At the r²SCAN with spin–orbit coupling level, the potassium calcium arsenide KCaAs in P4/nmm, tetragonal shows a spin splitting ΔE_VB of 0.00 meV, a valence-band spin-splitting coefficient α of 0.00 eV Å, a conduction band spin-splitting energy of 0.00 meV and a spin-splitting parameter α of the conduction band of 0.00 eV Å.